First-principles data

r2SCAN run on Ti8CN7 (Fm-3m) finished: average on-site harmonic force constant for titanium = 215 N/m, average on-site harmonic force constant for carbon = 298 N/m, average on-site harmonic force constant for nitrogen = 236 N/m
r2SCAN run on SnTa2O6 (C2/c) finished: average on-site harmonic force constant for tin = 139 N/m, average on-site harmonic force constant for tantalum = 508 N/m, average on-site harmonic force constant for oxygen = 222 N/m
r2SCAN run on NaZn(CO3)(OH) (Pc) finished: average on-site harmonic force constant for sodium = 43 N/m, average on-site harmonic force constant for zinc = 198 N/m, average on-site harmonic force constant for hydrogen = 247 N/m, average on-site harmonic force constant for carbon = 891 N/m, average on-site harmonic force constant for oxygen = 391 N/m
r2SCAN run on CuIn2S4 (I-4) finished: average on-site harmonic force constant for copper = 88 N/m, average on-site harmonic force constant for indium = 144 N/m, average on-site harmonic force constant for sulfur = 118 N/m
r2SCAN+U run on NdMn2O5 (Pbam) finished: average on-site harmonic force constant for neodymium = 229 N/m, average on-site harmonic force constant for manganese = 388 N/m, average on-site harmonic force constant for oxygen = 212 N/m
r2SCAN run on Ca4Mg4Fe3H22 (P-43m) finished: average on-site harmonic force constant for calcium = 98 N/m, average on-site harmonic force constant for magnesium = 106 N/m, average on-site harmonic force constant for iron = 494 N/m, average on-site harmonic force constant for hydrogen = 86 N/m
r2SCAN+rVV10 run on hexagonal molybdenum(IV) telluride finished: average on-site harmonic force constant for molybdenum = 270 N/m, average on-site harmonic force constant for tellurium = 161 N/m
r2SCAN+U run on Ca2NiCoSi4O12 (C2) finished: average on-site harmonic force constant for calcium = 130 N/m, average on-site harmonic force constant for nickel = 197 N/m, average on-site harmonic force constant for cobalt = 188 N/m, average on-site harmonic force constant for silicon = 727 N/m, average on-site harmonic force constant for oxygen = 319 N/m
r2SCAN run on In(NO3)3 (Cc) finished: average on-site harmonic force constant for indium = 217 N/m, average on-site harmonic force constant for nitrogen = 941 N/m, average on-site harmonic force constant for oxygen = 393 N/m
r2SCAN run on wülfingite (zinc dihydroxide) finished: average on-site harmonic force constant for zinc = 196 N/m, average on-site harmonic force constant for oxygen = 372 N/m, average on-site harmonic force constant for hydrogen = 246 N/m
r2SCAN run on V2S3 (P-1) finished: average on-site harmonic force constant for vanadium = 142 N/m, average on-site harmonic force constant for sulfur = 150 N/m
r2SCAN+rVV10 run on erbium trichloride (C2/m) finished: average on-site harmonic force constant for erbium = 177 N/m, average on-site harmonic force constant for chlorine = 77 N/m